Computed values

Rh$_2$Se$_3$ (space group P-31c) by r2SCAN -> worst-axis ρ$_{0λ}$ 76.6 ×10⁻¹⁶ Ω m²
SrAs$_2$O$_6$ (space group P-31m), Ni substitutional on As by r2SCAN with HSE06 band edges -> (0/−) CTL above the VBM 2.00 eV, (0/−) CTL below the CBM 3.59 eV, (−/2−) CTL above the VBM 4.42 eV, (−/2−) CTL below the CBM 1.17 eV, (2−/3−) CTL above the VBM 5.17 eV
Li$_3$Pm$_2$SmS$_6$ (space group C2/m) by r2SCAN -> out-of-plane hole effective mass (⊥ ab) 0.45 m_0, effective mass of holes in the b direction 2.3 m_0, hole effective mass along [100] 2.3 m_0
RuSeS (space group Pmn21) by r2SCAN -> stiffness coefficient c$_{11}$ 274 GPa, stiffness coefficient c$_{12}$ 125 GPa, stiffness coefficient c$_{13}$ 62.8 GPa, stiffness coefficient c$_{22}$ 250 GPa, stiffness coefficient c$_{23}$ 63.5 GPa, stiffness coefficient c$_{33}$ 367 GPa
CSe$_2$ (space group Pa-3) by HSE06+D3 -> calculated E$_g$ 3.55 eV
Hf$_3$NbZn$_2$ (space group P4/mmm) by r2SCAN -> interband ε$_2$ averaged over 800–2500 nm 26
Y$_2$Sc$_2$CSb$_2$ (space group I4/mmm) by r2SCAN -> plasma frequency 2.82 eV, Fermi-surface rms average of v$_F$ 3.51 ×10⁵ m/s, ρ·λ 23.5 ×10⁻¹⁶ Ω m², lowest plasma frequency ω$_p$ 2.64 eV, maximum plasma frequency 2.90 eV, resistivity × MFP along the best axis 22.7 ×10⁻¹⁶ Ω m²
Zn$_{11}$GaSn (space group C2/m) by r2SCAN -> partial DOS of Zn 3d states at E$_F$ per eV and Zn atom 0.008, partial DOS of Ga 4s states at E$_F$ per eV and Ga atom 0.12, partial DOS of Ga 4p states at E$_F$ per eV and Ga atom 0.31, partial DOS of Sn 5s states at E$_F$ per eV and Sn atom 0.028, partial DOS of Sn 5p states at E$_F$ per eV and Sn atom 0.34
CaZrGeO$_5$ (space group P-1), Ge antisite on the Zr site, site at 0 0 0, multiplicity 1, Wyckoff letter a by r2SCAN with HSE06 band edges (remark: further charges may be stable) -> (+/0) CTL above the VBM 1.29 eV, (+/0) CTL below the CBM 4.38 eV
MgYAl (space group P63/mmc), (10-10) surface, 8.7 Å film by HSE06 (remark: doubtful: it includes the strain energy of another functional's geometry) -> E$_{surf}$ 1.51 J/m2
Sr2MgAu4Ge3 (space group C222), Ga substituting for Ge (4-fold site), 1 in 9 by r2SCAN+D3(BJ) -> substitutional energy -0.14 eV
Ba$_2$H$_2$O$_2$BrCl (space group P3m1), superlattice with 1/1 periodicity by r2SCAN -> electron effective mass m* 0.42 m_0
delafossite CuInO2 (space group R-3m) by LDA -> minimum optical phonon frequency ω$_{min}$ at the Γ point (imaginary modes negative) 123.9 cm^-1
ScMg3In (space group R3m) by r2SCAN -> unscreened intraband plasma energy 4.20 eV, minimum principal-axis bare plasma energy ħω_p,min 3.92 eV, ħω of the lowest plasmon 11.78 eV, plasmonic quality factor −ε$_1$/ε$_2$ at 633 nm 0.38, solar-weighted absorptance of an optically thick sample 35 %, luminous transmittance of a 10 nm thick film 25 %
Ba3SrLa2Te6 (space group C2/m) by r2SCAN+rVV10 -> partial DOS of Ba 5d states at E$_F$ per eV and Ba atom 0.53, partial DOS of Sr 4d states at E$_F$ per eV and Sr atom 0.31, partial DOS of La 5d states at E$_F$ per eV and La atom 1.00, partial DOS of La 4f states at E$_F$ per eV and La atom 0.16, partial DOS of Te 5s states at E$_F$ per eV and Te atom 0.002, partial DOS of Te 5p states at E$_F$ per eV and Te atom 0.047
ordered Sc$_{0.5}$Al$_{0.5}$N (space group Pmc2$_1$), H interstitial by r2SCAN with HSE06 band edges -> (+/−) CTL above the VBM 2.41 eV, (+/−) CTL below the CBM 1.82 eV